At the r²SCAN level, ScAlGe (space group Cmcm) shows a Ge 4p electron count per atom (filled states) of 3.2 and a centroid of the occupied Ge 4p PDOS (E_F = 0) of -3.24 eV.

According to PBEsol, TaCuPtPd (space group I-4m2) has a direction-averaged resistivity scaling figure of merit (ρ_0λ) of 10.70 10⁻¹⁶ Ω m², a (ρλ)_ab of 8.157 10⁻¹⁶ Ω m², a c-axis resistivity scaling figure of merit (ρ_0λ) of 28.38 10⁻¹⁶ Ω m², a Voigt-Reuss-Hill Poisson ratio ν_VRH of 0.374, a polycrystalline longitudinal sound velocity of 4.585 km/s and a S-wave velocity of the polycrystalline material of 2.054 km/s.